compound; space group; case; theory; remark; result
a-Co-Fe-Hf-Si (27 at.% Fe, 14 at.% Hf and 6 at.% Si, balance Co); -; -; DFT-r2SCAN; a learned potential made the glass; "phonon entropy at 300 K 3.72 k_B per atom; vibrational zero-point energy 35.6 meV per atom"
Hf2ZrNi9 intermetallic; R-3m, rhombohedral; double counting: fixed, bands: pbesol, kelvin: 600; PBEsol+DMFT at 600 K with a fixed double counting; -; "magnetic-ion contribution to the states at the poorer edge of the DMFT gap (0 if there is no gap or a wide band sets it) 0.00 %; electronic heat capacity coefficient by DMFT 12 mJ/(mol K²)"
barium vanadium oxide (BaVO3); P1, triclinic; -; r²SCAN+U; -; "vib. entropy (50 K) 8.5 J/(mol K); vib. entropy (100 K) 29.5 J/(mol K); vib. entropy (200 K) 73.0 J/(mol K); vib. entropy (298 K) 109.5 J/(mol K); vib. entropy (600 K) 186.5 J/(mol K); vib. entropy (1000 K) 248.0 J/(mol K)"
TiAuAl; F-43m; (110) surface, 6.4 Å film; PBEsol+DMFT; -; electronic specific heat coefficient Cel/T 6.405 mJ/(mol K²)